Calculated properties

1. HfTiSi in Fmmm: SOGGA conventional cell volume (Z = 8) 398.1 Å³
2. Bi₆TeSe₅ in P3m1: PBE+D3(BJ) unit cell volume 358.1 Å³, number of atoms in the cell 12